First-principles data

When Ni2SrTeO6 [#146] is calculated with r2SCAN+U, the hole effective mass mh* in the (001) plane is 5.7 m0 and the c-axis hole effective mass is 4.9 m0.
When NpMg2NaO6 [#146] is calculated with DFT (r2SCAN), the hole effective mass mh* in the (001) plane is 3.7 m0 and the c-axis hole effective mass is 3.9 m0.
When V3InO8 [#1] is calculated with r2SCAN+U, the effective mass of holes at 18° to the ac-plane normal is 1.9 m0, the mh* (6° from a) is 2.7 m0 and the hole effective mass perpendicular to the ab plane is 36 m0.
We ran r2SCAN+U+rVV10 on FePtBr6 [C2/c] and found that its mh* (3° from a) is 3.7 m0 and its hole mass 3° off the ab-plane normal is 31 m0.
We ran r2SCAN+U+rVV10 on CrMnCl6 [#5] and found that its b-axis hole mass mh,b is 2.1 m0 and its hole mass 13° off the ab-plane normal is 2.8 m0.
When V3CuO8 [#2] is calculated with DFT (r2SCAN), the hole mass 13° off the ab-plane normal is 1.4 m0, the mh* (13° from a) is 5.0 m0 and the effective mass of holes at 7° to the ac-plane normal is 12 m0.
When Fr5HF4 [#87] is calculated with r2SCAN+rVV10, the hole effective mass mh* in the (001) plane is 39 m0 and the c-axis hole effective mass is 0.50 m0.
When ordered Cs0.5Na0.5InI2 [#10] is calculated with r2SCAN+rVV10, the mh* (4° from a) is 1.0 m0, the b-axis hole mass mh,b is 1.6 m0 and the hole mass 4° off the ab-plane normal is 1.7 m0.
We ran r2SCAN+rVV10 on C32H28Cl4CuN6O2 [#2] and found that its hole mass 13° off [110] is 7.5 m0 and its hole mass 22° off [1−10] is 12 m0.
We ran r2SCAN+U on Bi5V2O12 [C2] and found that its b-axis hole mass mh,b is 2.4 m0 and its effective mass of holes at 7° to the c-axis is 31 m0.
We ran r2SCAN+rVV10 on CaSb2F12 [#5] and found that its b-axis hole mass mh,b is 7.0 m0 and its hole mass along the a-axis is 21 m0.
We ran r2SCAN+U+rVV10 on NH10Fe3S2O14 [#5] and found that its b-axis hole mass mh,b is 4.3 m0 and its hole mass 21° off the ab-plane normal is 14 m0.
We ran DFT (r2SCAN) on Pr2RhNpO8 [P-1] and found that its effective mass of holes at 12° to the ac-plane normal is 2.5 m0, its hole mass 17° off [101] is 6.5 m0 and its hole mass 11° off [10−1] is 20 m0.
When C9H11NO5S [#4] is calculated with r2SCAN+rVV10, the mh* normal to the bc plane is 11 m0, the c-axis hole effective mass is 30 m0 and the b-axis hole mass mh,b is 33 m0.
We ran r2SCAN+rVV10 on C13H14N2O2 [P-1] and found that its hole mass 18° off [10−1] is 4.5 m0, its hole mass 15° off [110] is 6.5 m0 and its hole mass 28° off [1−11] is 11 m0.
We ran DFT (r2SCAN) on FrCr5S8 [C2/m] and found that its hole mass 14° off [10−1] is 0.79 m0 and its b-axis hole mass mh,b is 4.3 m0.
When ordered CsK0.5Na0.5S [#72] is calculated with r2SCAN+rVV10, the c-axis hole effective mass is 1.7 m0, the hole mass along the a-axis is 5.1 m0 and the b-axis hole mass mh,b is 19 m0.
We ran DFT (r2SCAN) on KSbIF3 [P-1] and found that its mh* (10° from a) is 2.4 m0, its hole mass 8° off [110] is 2.6 m0 and its hole effective mass perpendicular to the ab plane is 26 m0.
We ran r2SCAN+rVV10 on CsKSn2O3 [R-3m] and found that its hole effective mass mh* in the (001) plane is 0.23 m0 and its c-axis hole effective mass is 0.38 m0.
When Sn3Rb4Cl10 [#139] is calculated with r2SCAN+rVV10, the hole effective mass mh* in the (001) plane is 0.12 m0.
We ran DFT (r2SCAN) on Na2TmReN4 [Pmn21] and found that its c-axis hole effective mass is 3.8 m0, its hole mass along the a-axis is 4.0 m0 and its b-axis hole mass mh,b is 12 m0.
When KLi2AcSb2 [P-3m1] is calculated with r2SCAN+rVV10, the hole effective mass mh* in the (001) plane is 0.39 m0 and the c-axis hole effective mass is 0.95 m0.
We ran r2SCAN+rVV10 on BaSeF [#12] and found that its b-axis hole mass mh,b is 0.98 m0, its hole effective mass at 5 degrees from the direction perpendicular to the bc plane is 8.9 m0 and its effective mass of holes at 5° to the c-axis is 34 m0.
We ran DFT (r2SCAN) on wurtzite magnesium monoxide [#186] and found that its hole effective mass mh* in the (001) plane is 6.0 m0 and its c-axis hole effective mass is 0.69 m0.
When Pb2Cs2Br5F [#38] is calculated with r2SCAN+rVV10, the hole mass along the a-axis is 0.18 m0, the c-axis hole effective mass is 0.27 m0 and the b-axis hole mass mh,b is 0.68 m0.
When Ni3OF5 [#1] is calculated with r2SCAN+U, the hole mass 8° off [1−10] is 2.9 m0 and the hole mass 14° off the ab-plane normal is 13 m0.
We ran r2SCAN+U on Li4Mn3SbP4O16 [#1] and found that its hole mass along the a-axis is 3.8 m0 and its b-axis hole mass mh,b is 9.7 m0.
When AgKSeF6 [#149] is calculated with DFT (r2SCAN), the hole effective mass mh* in the (001) plane is 30 m0.
We ran DFT (r2SCAN) on ScNbRh2Bi2 [Pmn21] and found that its hole mass along the a-axis is 0.33 m0 and its c-axis hole effective mass is 0.70 m0.
When Sb2Si3O9 [#176] is calculated with r2SCAN+rVV10, the hole effective mass mh* in the (001) plane is 2.6 m0 and the c-axis hole effective mass is 1.0 m0.
When InTl2SbBr6 [#146] is calculated with r2SCAN+rVV10, the hole effective mass mh* in the (001) plane is 0.71 m0 and the c-axis hole effective mass is 0.89 m0.
When Na3Sc3VO8 [R-3m] is calculated with r2SCAN+U, the hole effective mass mh* in the (001) plane is 9.7 m0.